Ba$_2$Ag$_2$Zn$_4$GaPb [C2]
functional: GGA-PBEsol
volume of the unit cell: 462.3 Å³
number of atoms in the cell: 20
volume per atom: 23.11 Å³

U$_2$O$_5$ [Pbam]
functional: r²SCAN+rVV10
unit cell volume (14 atoms): 222.6 Å³

YPtGa [P$\bar{6}$2m]
functional: PET-OMat-S (machine-learned potential)
volume of the unit cell (Z = 3): 178.8 Å³

Pb2SnSSe2 [P-3m1]
functional: BEEF-vdW
conventional cell volume (Z = 1): 175.0 Å³

LiAuTe$_2$ [P3m1]
functional: OFR2
cell volume: 111.4 Å³
number of formula units Z: 1

CsTlF2 [Fd-3m]
functional: PBE0
cell volume: 1602 Å³
number of atoms in the cell: 64
volume per atom: 25.03 Å³

MnNi5 [Cmmm]
functional: r²SCAN
cell volume V (12 atoms): 131.5 Å³
volume per atom: 10.96 Å³

Mg2AlB6 [Pbam]
functional: r²SCAN
volume of the conventional unit cell: 335.9 Å³
number of atoms in the cell: 36

ZrTiN2O [C2/m]
functional: r²SCAN+D3(BJ)
cell volume: 241.1 Å³
number of formula units Z: 4

Cs2BaSrTe2F2 [P4mm]
functional: HSE
cell volume V (8 atoms): 266.1 Å³

Bi$_2$Sb$_2$S$_3$Te$_3$ [Cm]
functional: PBE+D3(BJ)
cell volume: 564.4 Å³
number of formula units Z: 2
volume per atom: 28.22 Å³

Ir$_8$Te$_9$S$_3$ [P1]
functional: GGA-PBEsol
unit cell volume: 414.5 Å³
number of atoms in the cell: 20

zinc-blende MnSe [F$\bar{4}$3m]
functional: r²SCAN
unit cell volume (Z = 4): 199.3 Å³

MnVO$_4$·H$_2$O [C2/c]
functional: r²SCAN+U
volume of the conventional unit cell: 402.5 Å³
number of formula units Z: 4
volume per atom: 11.18 Å³

PbSnMgTe3 [Imm2]
functional: PET-OMat-S (machine-learned potential)
cell volume: 382.4 Å³
number of atoms in the cell: 12
volume per atom: 31.87 Å³

WAl$_{12}$ [Im$\bar{3}$]
functional: r²SCAN
unit cell volume (Z = 2): 427.4 Å³
volume per atom: 16.44 Å³